Formula	Symmetry	Case	Method	Workfunction [eV]
Sc4Mg3Hf	P4/mmm	(100) surface, ending in half a plane of Sc over Mg3Hf	DFT (r2SCAN)	3.41